Simulation summary

DFT (r2SCAN) run on hexagonal Zr6FeSb2 (space group P-62m) finished: states at the Fermi level per eV per atom of its element (Zr 4d) = 0.74, states at the Fermi level per eV per atom of its element (Fe 3d) = 0.65, states at the Fermi level per eV per atom of its element (Sb 5s) = 0.005, states at the Fermi level per eV per atom of its element (Sb 5p) = 0.065
r²SCAN+rVV10 with HSE06 band edges run on orthorhombic Cs5Nb2S4Cl9 (space group Immm), H interstitial defect finished: transition level above valence band (0/-1) = 1.52 eV, transition level below conduction band (0/-1) = 1.16 eV
r²SCAN+rVV10 run on AgSbTeSe (space group Cm) finished: absorption of a small sphere in water (400 to 700 nm) = 18 μm²/μm³, absorption of a small sphere in water (700 to 1350 nm) = 3.0 μm²/μm³
DFT (r2SCAN) run on tetragonal TmPd2Si2 (space group I4/mmm) finished: states at the Fermi level per eV per atom of its element (Tm 5d) = 0.56, states at the Fermi level per eV per atom of its element (Pd 4d) = 0.31, states at the Fermi level per eV per atom of its element (Si 3p) = 0.32
DFT (r2SCAN) run on triclinic ScMo6S8 (space group P1) finished: elastic constant (C24) = 12.4 GPa, elastic constant (C25) = 11.9 GPa, elastic constant (C34) = 14.0 GPa, elastic constant (C35) = 6.7 GPa, elastic constant (C36) = 11.9 GPa
r²SCAN+rVV10 run on Pb4O2(SO4)(OH)2 (space group P-1) finished: mean Bader basin volume (Pb) = 24.1 Å³, mean Bader basin volume (H) = 3.1 Å³, mean Bader basin volume (S) = 3.6 Å³, mean Bader basin volume (O) = 15.2 Å³
DFT (r2SCAN) run on tetragonal PdPtCuAu (space group P4mm) finished: electrons per atom (filled shells, Pd 4d) = 9.3, band centre from the Fermi level (filled shells, Pd 4d) = -2.37 eV, electrons per atom (filled shells, Pt 5d) = 9.1, band centre from the Fermi level (filled shells, Pt 5d) = -2.90 eV, electrons per atom (filled shells, Cu 3d) = 9.8, band centre from the Fermi level (filled shells, Cu 3d) = -2.31 eV
r²SCAN+rVV10 run on La2Al2Se (space group R-3m) finished: electrons per atom (filled shells, Se 4p) = 4.4, band centre from the Fermi level (filled shells, Se 4p) = -3.95 eV
r²SCAN with HSE06 band edges run on monoclinic Ba2Mg3F10 (space group C2/m), S substitutional on F, Wyckoff site 4i, x = 0.37, y = 0, z = 0.26 (remark: further charges may be stable) finished: zero phonon line (electron capture at charge 0) = 4.84 eV, relaxation energy (electron capture at charge 0) = 1.34 eV, mean phonon energy (electron capture at charge 0) = 46 meV, lower bound on the Huang Rhys factor (electron capture at charge 0) = 29.0, emission peak if radiative (electron capture at charge 0) = 3.50 eV
DFT (r2SCAN) run on monoclinic Ag8ZnAl2 (space group C2/m) finished: reflectance (450 nm) = 63 %, reflectance (550 nm) = 68 %, reflectance (633 nm) = 78 %, reflectance (650 nm) = 80 %
DFT (r2SCAN) run on Y4P3S (space group I4/mmm) finished: formation energy = -2.04 eV per atom
r²SCAN+rVV10 with HSE06 band edges run on P6_3mc InN(10-10) grown on Pnnm InS(101) finished: valence offset (film less substrate) = -1.14 eV, conduction offset (film less substrate) = -2.34 eV
DFT (r2SCAN) run on tetragonal ordered Ta0.5Nb0.5Co2Al3 (space group I4/mmm), +1% biaxial strain parallel to (100), zero out-of-plane strain (remark: without LO-TO splitting) finished: highest zone-center phonon frequency = 394 cm⁻¹
SCAN+rVV10 run on In2Si2O7 (space group Fd-3m), at 5 GPa finished: hole mass (harmonic mean over directions) = 1.584 m_e
HISS run on diamond (carbon) finished: calculated band gap = 6.10 eV [experiment: band gap 5.33 eV (diamond)]
DFT (r2SCAN) run on tetragonal Ba5Mg (space group P4/mmm) finished: states at the Fermi level = 0.82 per eV per atom
r²SCAN with hybrid band edges run on amorphous Ga2Ti2O7 on GaN (remark: a learned potential made the glass) finished: hole barrier = 0.915 eV
DFT (r2SCAN) run on orthorhombic CuAuAl (space group Ama2) finished: mean Bader basin volume (Cu) = 13.5 Å³, mean Bader basin volume (Au) = 22.7 Å³, mean Bader basin volume (Al) = 6.9 Å³
r²SCAN+rVV10 run on tetragonal Cs2TeI4Br2 (space group I4/mmm) finished: energy above hull = 8 meV/atom, cohesive energy = 2.47 eV/atom, density = 4.71 g/cm³, formation energy with spin-orbit coupling = -1.035 eV/atom
hybrid DFT (HSE06) run on monoclinic Sr3PdBi3 (space group C2/m) finished: calculated band gap with spin-orbit coupling = 0.00 eV
DFT (r2SCAN) run on VCrIr2 (space group P4/mmm) finished: calculated band gap with spin-orbit coupling = 0.00 eV
DFT (r2SCAN) run on tetragonal CaNiP2 (space group I-4m2) finished: field gradient Vzz (Ca) = 0.10 ×10²¹ V/m², field gradient's asymmetry (Ca) = 0.00, quadrupole coupling size (Ca) = 0.095 MHz, highest NQR line (Ca) = 0.020 MHz, field gradient Vzz (Ni) = 0.69 ×10²¹ V/m², field gradient's asymmetry (Ni) = 0.00
DFT (r2SCAN) run on monoclinic MgCu2GeTe3Se (space group Cm) finished: formation energy = -0.39 eV per atom
r²SCAN with HSE06 band edges run on Rh2O3(II)-type alumina, Mg substitutional on Al, in the growth limit that most favours this defect (remark: further charges may be stable) finished: formation energy with Fermi level in mid gap = 1.55 eV
DFT (r2SCAN) run on ScWB2 (space group P2/c) finished: resistivity times mean free path along worst axis = 20.5 ×10⁻¹⁶ Ω m²
DFT (r2SCAN) run on Mo2C (space group P-31m) finished: interband ε2 (3 eV) = 21, interband ε2 (5 eV) = 12
DFT (r2SCAN) run on rhombohedral Pd3Zn3Al (space group R-3m) finished: field gradient Vzz (Pd) = 6.80 ×10²¹ V/m², field gradient's asymmetry (Pd) = 0.26, quadrupole coupling size (Pd) = 109 MHz, highest NQR line (Pd) = 32.1 MHz, field gradient Vzz (Zn) = 6.86 ×10²¹ V/m², field gradient's asymmetry (Zn) = 0.03
Hartree-Fock run on Lu2NiZnO6 (space group C2/m) finished: calculated smallest direct gap = 11.51 eV
MACE-MPA-0 (machine-learned potential) run on AlGaV2O8 (space group Cm) finished: volume = 11.5 Å³ per atom
MACE-MPA-0 (machine-learned potential) run on triclinic ordered ZnGe0.5Si0.5Sb0.5As1.5 (space group P1) finished: formation energy = -0.12 eV per atom
r²SCAN+rVV10 run on monoclinic Sn3Pt2S10 (space group C2/m), ultrathin sheet, layer number N = 1 finished: cleavage energy = 0.27 J/m²
r²SCAN+SOC run on AgCu(BF4)2 (space group P-3m1) (remark: The undoped crystal's own electrons and holes change the coefficient by 10 μV/K or more up to 10¹⁹ per cm³ at 600 K and up to 10²⁰ at 900 K, and the second set's often at heavier doping and lower temperature too. Those values, of which some even have their sign reversed, hang on the gap, and on giving electrons and holes the same relaxation time. r2SCAN usually makes a gap too narrow. HSE06 gives these bands a gap of 3.28 eV; The holes are so heavy that they may hop rather than move in bands, which the calculation assumes) finished: undoped conductivity over relaxation time (900 K) = 0.034 ×10¹⁸ per Ω m s